PBEsol predicts that Pt2Mg2Ca (I4/mmm) has a cell volume of 202.0 Å³, a number of atoms in the cell of 10 and a volume per atom of 20.20 Å³.
SevenNet-l3i5 (machine-learned potential) predicts that Mo2HfN3 (P-6m2) has a volume of the unit cell (Z = 2) of 127.8 Å³.
PBE predicts that WYC2 (Pnma) has a unit cell volume (Z = 4) of 209.1 Å³.
PBEsol predicts that lanthanum disilicate (P21) has a cell volume V (Z = 4) of 498.6 Å³ and a volume per atom of 11.33 Å³.